Calculated properties

Q: What does r2SCAN+rVV10 with HSE06 band edges give for TlSbTe₂(01-12) [R-3m]/RbHoS₂(10-14) [R-3m] (remark: 4f levels left out)?
A: The ΔEv (TlSbTe₂ relative to RbHoS₂) is 1.06 eV.

Task: estimate the r2SCAN + SOC result for electrons in SeZn [R3m].
Answer: Seebeck coefficient (1e+18 cm⁻³ doping, 600 K) -324 uV/K, Seebeck coefficient (1e+19 cm⁻³ doping, 600 K) -146 uV/K and Seebeck coefficient (1e+20 cm⁻³ doping, 600 K) -44 uV/K

Q: What does r2SCAN+rVV10 give for C₁₆H₈O₉Sn₃ [P-1]?
A: The H–C nearest-neighbor distance is 1.08 Å, the C–O nearest-neighbor distance is 1.25 Å, the C–C nearest-neighbor distance is 1.38 Å and the Sn–O nearest-neighbor distance is 2.08 Å.

Task: estimate the HSE06 hybrid DFT result for a S antisite on the As site (SAs) in Al₅As₃S₃ [Pmm2] (1c lattice site at (0.5, 0, 0.26) in reduced coordinates).
Answer: (+1/0) level relative to the valence band maximum 2.24 eV, (+1/0) level's depth below the conduction band minimum 0.07 eV, (0/-1) level relative to the valence band maximum 2.30 eV and (0/-1) level's depth below the conduction band minimum 0.01 eV